Calculated properties

Q: What does r2SCAN+U give for Dy2MoO6 (space group C2/c) (temperature: 300)?
A: The lattice thermal conductivity along c at 300 K by the Boltzmann equation in r2SCAN+U is 3.38 W/(m K).